At the r2SCAN + spin-orbit coupling level, p-type carriers in Ge2P2S6 (space group Pc) shows a thermopower S with 1e+18 carriers/cm³ at 600 K of 702 uV/K, a thermopower S with 1e+19 carriers/cm³ at 600 K of 504 uV/K, a thermopower S with 1e+20 carriers/cm³ at 600 K of 310 uV/K and a thermopower S with 1e+21 carriers/cm³ at 600 K of 132 uV/K.
At the DFT-r2SCAN level, Si2BAs (space group I-42d) (absolute temperature 300 K) shows a κ_lat of 89 W m⁻¹ K⁻¹, a monoisotopic lattice thermal conductivity of 91 W m⁻¹ K⁻¹, a lattice thermal conductivity at a grain size of 100 nm of 22 W m⁻¹ K⁻¹, a phonon thermal diffusivity of 47 mm²/s, a ρc_v of 1.90 MJ/(m³ K) and a mode-heat-capacity-weighted average anharmonic linewidth as a percentage of frequency of 0.19.
At the r2SCAN+rVV10 level, the V-terminated V3Si(001)/Au(111) interface shows an ideal work of separation of 3.33 J/m^2, an interfacial work of adhesion (bounded above by 2γ of the metal) of 2.45 J/m^2, a contact angle θ of 0 degrees and a metal–substrate distance of 1.41 Å.
At the r2SCAN + spin-orbit coupling level, conduction-band electrons in Y2Hf2O5S2 (space group I4/mmm) shows a thermopower S with 1e+18 carriers/cm³ at room temperature of -477 uV/K, a thermopower S with 1e+19 carriers/cm³ at room temperature of -280 uV/K, a thermopower S with 1e+20 carriers/cm³ at room temperature of -93 uV/K and a thermopower S with 1e+21 carriers/cm³ at room temperature of -33 uV/K.
According to r2SCAN+rVV10, C17H12BrNO (space group P-1) has a nearest-neighbour H–N distance of 1.01 Å, a nearest-neighbour C–H distance of 1.08 Å, a nearest-neighbour C–O distance of 1.23 Å, a closest C–C contact distance of 1.37 Å and a nearest-neighbour C–Br distance of 1.90 Å.
According to DFT-HSE06, NH4CsCl2 (space group I4_1/amd) has a calculated band gap of 5.83 eV.
According to DFT-PBEsol, LaRhNi (space group Imma) has a bulk elastic modulus of 137 GPa.
At the DFT-r2SCAN level, ScMgPd14 (space group P4/mmm) shows a PDOS(EF) of scandium 3d orbitals per eV per atom of Sc of 0.13 and a PDOS(EF) of palladium 4d orbitals per eV per atom of Pd of 1.09.
According to r2SCAN + spin-orbit coupling, p-type carriers in C8H8Cl2N4Zn (space group Ccce) has a peak thermoelectric power factor per relaxation time at room temperature of 5.5 ×10¹⁰ W/(m K² s), a peak thermoelectric power factor per relaxation time at 600 K of 7.9 ×10¹⁰ W/(m K² s) and a peak thermoelectric power factor per relaxation time at 900 K of 7.5 ×10¹⁰ W/(m K² s).
At the r2SCAN with HSE06 band edges level, In vacancy in ZnIn2SnP4 (space group I-42m) (in the growth that favours it most) shows a charge-state +3 formation energy (EF at the VB maximum) of 1.47 eV, a charge-state +2 formation energy (EF at the VB maximum) of 1.49 eV, a charge-state +1 formation energy (EF at the VB maximum) of 1.47 eV, a charge-state 0 formation energy (EF at the VB maximum) of 2.58 eV, a charge-state -2 formation energy (EF at the VB maximum) of 4.95 eV and a charge-state -3 formation energy (EF at the VB maximum) of 6.05 eV.
According to AM05, V3Cu2 (space group I4/mmm) (at 9 GPa) has a cell volume per atom of 11.8 Å^3/atom.
According to DFT-r2SCAN, YCuS2 (space group P212121) (remark: signs depend on the cell's orientation) has a linear electrooptic coefficient r63 (ionic term) of 2.27 pm/V, a linear electrooptic coefficient r52 (ionic term) of 1.85 pm/V and a linear electrooptic coefficient r41 (ionic term) of 0.86 pm/V.
According to r2SCAN+rVV10, C7H6Cl2O3S (space group P-1) has a stiffness coefficient c45 of 3.2 GPa, a stiffness coefficient c46 of -1.3 GPa and a stiffness coefficient c56 of -0.4 GPa.
According to r2SCAN+rVV10, Ba4PdAu (space group C2/c) has a calculated fundamental gap including spin–orbit effects of 0.00 eV.
At the PBEsol+DMFT at 600 K with a fixed double counting level, Li8V5S14 (space group P21/m) (double counting: fixed, bands: pbesol, kelvin: 600) shows a proportion of states on the magnetic ions at the poorer edge of the DMFT band gap, defined as 0 if the gap is absent or set by a broad band of 0.00 %.
At the r2SCAN+rVV10 level, Ir(111) deposited on CuAl2(110), lattice match 3 shows an ideal work of separation of 4.66 J/m^2, a shortest distance across the interface of 2.36 Å and a work function of Ir minus that of CuAl2 of 1.12 eV.
Experimentally, unstrained SnS (Pnma) has a density of 5.08 g/cm³ (288 to 298 K). At the r2SCAN+rVV10 level, TlI-type SnS (-0.8% [010] uniaxial strain) shows a unit-cell parameter a of 4.070 Å, a cell parameter along the b axis of 11.47 Å, a lattice constant c of 4.069 Å, a density ρ of 5.272 g/cm3, an average nearest-neighbor distance of 2.572 Å and a minimum distance from Sn to its nearest neighbors of 2.572 Å.
In experiments on InAs (F-43m), the surface ionisation energy is 5.31 eV (photothreshold). At the r2SCAN+rVV10 level, the zinc-blende InAs (100) surface (space group F-43m) (top layer half a layer of In, then As, from the bulk band edges) shows a valence band maximum below the vacuum level of 4.76 eV.
At the r2SCAN+rVV10 level, AlAsBr6 (space group C2/m) shows a formation energy from the elements of -0.86 eV/atom.
According to r2SCAN+rVV10 with HSE06 band edges, Sb2Se3(100) with a Zn(0001) overlayer (remark: this method failed a lab check: a barrier's change between two metals on one substrate) has a Schottky barrier to the conduction band of 0.0864 eV and a Schottky barrier to the valence band of 1.25 eV.
According to r2SCAN+rVV10 with HSE06 band edges, S on Ga's site in InGaS3 (space group Cmc21) (in the growth that favours it most) has a charge-state -3 formation energy (EF at the VB maximum) of 8.69 eV.
According to r2SCAN + spin-orbit coupling, SrTiN2 (space group P4/nmm) (remark: The undoped crystal's own electrons and holes change the coefficient by 10 μV/K or more up to 10¹⁸ per cm³ at 900 K, and the second set's often at heavier doping and lower temperature too. Those values hang on the gap, and on giving electrons and holes the same relaxation time. r2SCAN usually makes a gap too narrow. HSE06 gives these bands a gap of 1.94 eV) has a S (undoped, τ ∝ 1/DOS, 600 K) of -889 uV/K and a S (undoped, τ ∝ 1/DOS, 900 K) of -641 uV/K.
At the PBE0 level, an indium dopant on a hafnium site (In_Hf) (site 2 of 4) in Hf4SnS3Se7 (space group P3m1) (1 out of 12) (remark: doubtful: a missing or small moment may come from starting with too little spin, or none) shows a calculated largest energy gap near the Fermi level of 1.174 eV, a calculated energy gap between occupied and unoccupied states of 0.000 eV, a total spin magnetic moment of the cell of 0.000 Bohr magnetons and a highest spin moment of any atom of 0.000 Bohr magnetons.
According to DFT-r2SCAN, ScTiCoIr (space group F-43m) has a number of electrons in occupied 3d states per Sc atom of 2.0, a normalized first moment of the occupied Sc 3d projected density of states about EF of -2.78 eV, a number of electrons in occupied 3d states per Ti atom of 2.8, a normalized first moment of the occupied Ti 3d projected density of states about EF of -2.47 eV, a number of electrons in occupied 3d states per Co atom of 7.8 and a normalized first moment of the occupied Co 3d projected density of states about EF of -2.31 eV.